DFT results

## Ba1 Bi3 (space group Pm-3m)
PET-OMAD-S (machine-learned potential) results
unit cell volume (Z = 1): 129.6 Å³

## cubic perovskite CaTiO3
rigid-ion Morse (force field) results
cell volume: 56.97 Å³
number of formula units Z: 1

## Au3 Nb1 (space group P4/nmm)
DFT-HSE06 results
unit cell volume (Z = 2): 141.6 Å³
volume per atom: 17.70 Å³

## Au1 Hf1 In1 (space group F-43m)
SCAN results
volume of the conventional unit cell: 258.9 Å³
number of formula units Z: 4

## Li7 Nb12 O24 (space group P-1)
DFT-r2SCAN results
cell volume: 468.2 Å³
number of atoms in the cell: 43

## Al1 Mn2 Na1 O6 (space group R3)
DFT-r2SCAN results
volume of the unit cell (hexagonal axes, Z = 3): 280.8 Å³

## HfVO4 (space group P2/c)
HSEsol results
unit cell volume (Z = 2): 119.9 Å³

## Hf2 In1 Zn1 (space group P4/mmm)
DFT-PBEsol results
unit cell volume (4 atoms): 76.08 Å³

## Cr2 Mo1 Si1 (space group Ama2)
DFT-HSE06 results
unit cell volume (Z = 4): 195.5 Å³

## Al1 As1 Ga3 P3 (space group R3m)
DFT-HSE06 results
unit cell volume (hexagonal axes): 504.7 Å³
number of formula units Z: 3

## A15 W3Si
AM05 results
cell volume: 117.2 Å³
number of atoms in the cell: 8

## Ba2 Ir1 (space group I4/mcm)
DFT-PBE results
unit cell volume: 415.7 Å³
number of atoms in the cell: 12

## Eu1 K1 Mn2 O6 (space group P4/mmm)
DFT-r2SCAN results
volume of the conventional unit cell (Z = 1): 106.8 Å³

## Cl4 O1 W1 (space group I4)
r2SCAN+U+rVV10 results
volume of the unit cell: 278.2 Å³
number of formula units Z: 2
volume per atom: 23.18 Å³

## Th2UO6 (space group P-3m1)
r2SCAN+U results
volume of the conventional unit cell: 129.1 Å³
number of formula units Z: 1

## rock-salt AgCl (space group Fm-3m)
MS2 results
unit cell volume: 169.8 Å³
number of formula units Z: 4